First-principles data

Task: estimate the r2SCAN result for a-Mo₆₀W₄₀ (at.%) (remark: a learned potential made the glass; some cells are partly ordered).
Answer: mass density ρm 13.4 g/cm³

Task: estimate the PBEsol result for Au5Ge [R32].
Answer: crystallographic density Dx 17.11 g/cm³, mean distance to the closest neighbouring atom 2.872 Å, a 4.995 Å, lattice constant c 14.24 Å and ⟨dNN⟩ (Au site, 12-fold coordination) 2.892 Å

Task: estimate the r2SCAN result for half-Heusler ZrPdGe [F4̄3m, cubic].
Answer: crystallographic density Dx 7.78 g/cm³, decomposition energy (negative if stable) 98 meV per atom and cohesive energy Ec 5.41 eV per atom

Q: What does HSE06 give for monoclinic Sr₃Nd₄O₉ [Cc, monoclinic]?
A: The crystallographic density Dx is 6.61 g/cm³ and the decomposition energy (negative if stable) is 58 meV per atom.

Task: estimate the r2SCAN result for Zr6SnSi2 [Pnma].
Answer: crystallographic density Dx 6.35 g/cm³, decomposition energy (negative if stable) 133 meV per atom, cohesive energy Ec 5.81 eV per atom and electronic density of states at the Fermi level N(EF) 0.78 per eV per atom

Task: estimate the revTPSS result for hexagonal Ta₁₂Ni₁₁B₁₀ [P6̄m2, hexagonal].
Answer: crystallographic density Dx 12.78 g/cm³ and electronic density of states at the Fermi level N(EF) 0.47 per eV per atom

Task: estimate the r2SCAN result for triclinic Cu₅InO₄ [P1̄, triclinic].
Answer: crystallographic density Dx 6.41 g/cm³, decomposition energy (negative if stable) 85 meV per atom, cohesive energy Ec 4.09 eV per atom and electronic density of states at the Fermi level N(EF) 0.13 per eV per atom

Q: What does r2SCAN give for monoclinic K₂Cu₂ZrS₄ [C2/m, monoclinic]?
A: The crystallographic density Dx is 3.79 g/cm³, the decomposition energy (negative if stable) is -10 meV per atom and the cohesive energy Ec is 4.29 eV per atom.

Task: estimate the r2SCAN result for orthorhombic YSn₅ [Cmmm, orthorhombic].
Answer: crystallographic density Dx 7.08 g/cm³

Task: estimate the r2SCAN result for triclinic La₄MgTi₃O₁₂ [P1̄, triclinic].
Answer: crystallographic density Dx 6.17 g/cm³, decomposition energy (negative if stable) -1 meV per atom, cohesive energy Ec 6.82 eV per atom and electronic density of states at the Fermi level N(EF) 0.15 per eV per atom

Task: estimate the r²SCAN+rVV10 result for tetragonal K₂Pt [I4/mcm, tetragonal].
Answer: crystallographic density Dx 4.88 g/cm³, decomposition energy (negative if stable) 172 meV per atom, cohesive energy Ec 2.62 eV per atom and electronic density of states at the Fermi level N(EF) 0.44 per eV per atom

Task: estimate the r²SCAN+rVV10 result for non-crystalline (SnO₂)₀.₆₉(WO₃)₀.₁₆(ZnO)₀.₁₅ (remark: a learned potential made the glass).
Answer: dens. 6.370 g/cm³, Young modulus 102.517 GPa, average cation coordination 5.500, average bond length d_avg 2.019 Å and energy of formation ΔEf -1.803 eV per atom

Task: estimate the r2SCAN result for TiMnS8 [P422].
Answer: crystallographic density Dx 3.436 g/cm³, mean distance to the closest neighbouring atom 2.208 Å, a 5.354 Å, lattice constant c 6.058 Å and ⟨dNN⟩ (S site, 5-fold coordination) 2.530 Å

Q: What does r2SCAN give for orthorhombic CuAsS₂ [Pnma, orthorhombic]?
A: The crystallographic density Dx is 4.31 g/cm³, the decomposition energy (negative if stable) is 56 meV per atom and the cohesive energy Ec is 3.39 eV per atom.

Q: What does r2SCAN give for orthorhombic MgZn₂O₃ [Immm, orthorhombic]?
A: The crystallographic density Dx is 5.86 g/cm³, the decomposition energy (negative if stable) is 65 meV per atom and the cohesive energy Ec is 4.21 eV per atom.

Q: What does r2SCAN give for monoclinic CdCo₂S₃ [Cc, monoclinic]?
A: The crystallographic density Dx is 4.47 g/cm³, the decomposition energy (negative if stable) is 31 meV per atom and the cohesive energy Ec is 3.81 eV per atom.

Q: What does r²SCAN+rVV10 give for non-crystalline Ge₂₃Si₅Te₆₂Se₁₀ (remark: a learned potential made the glass)?
A: The dens. is 5.122 g/cm³, the Young modulus is 19.506 GPa, the mean coordination number is 2.600, the average bond length d_avg is 2.615 Å and the energy of formation ΔEf is 0.010 eV per atom.

Task: estimate the PBEsol result for orthorhombic MnFeInGa [Pmmm, orthorhombic].
Answer: crystallographic density Dx 8.584 g/cm³, mean distance to the closest neighbouring atom 2.703 Å, average distance from Ga to its 12 nearest neighbors 2.724 Å and average distance from In to its 12 nearest neighbors 2.724 Å

Task: estimate the r2SCAN result for hexagonal YNi₂Al₂Si [P6/mmm, hexagonal].
Answer: crystallographic density Dx 5.32 g/cm³, decomposition energy (negative if stable) 63 meV per atom, cohesive energy Ec 4.90 eV per atom and electronic density of states at the Fermi level N(EF) 0.43 per eV per atom

Q: What does r²SCAN+rVV10 give for non-crystalline (HfO₂)₀.₆₉₉(Ta₂O₅)₀.₂₂₇(ZrO₂)₀.₀₇₄ (remark: a learned potential made the glass)?
A: The mass density ρm is 8.43 g/cm³.

Q: What does r2SCAN give for triclinic Ti₃WN₆ [P1̄, triclinic]?
A: The crystallographic density Dx is 5.05 g/cm³, the cohesive energy Ec is 6.28 eV per atom and the electronic density of states at the Fermi level N(EF) is 0.35 per eV per atom.

Q: What does r2SCAN give for monoclinic Y₃Ni₆N [Cm, monoclinic]?
A: The crystallographic density Dx is 7.08 g/cm³, the decomposition energy (negative if stable) is 87 meV per atom, the cohesive energy Ec is 5.09 eV per atom and the electronic density of states at the Fermi level N(EF) is 0.63 per eV per atom.

Task: estimate the r2SCAN result for tetragonal BaCo₄N₂ [I4̄m2, tetragonal].
Answer: crystallographic density Dx 5.21 g/cm³, decomposition energy (negative if stable) 306 meV per atom and cohesive energy Ec 4.35 eV per atom

Q: What does r2SCAN give for monoclinic BaW₆Br₃Cl₁₁ [P2₁, monoclinic]?
A: The crystallographic density Dx is 4.75 g/cm³, the decomposition energy (negative if stable) is 13 meV per atom and the cohesive energy Ec is 4.38 eV per atom.